First-principles data

formula	symmetry	method	result
monoclinic ZrZn5	P2/m	PBEsol	unit cell volume (Z = 1) 91.98 Å³
tetragonal Pb4CoCuAg2N2	I4/mmm	BEEF-vdW	volume of the unit cell 427.4 Å³; number of atoms in the cell 20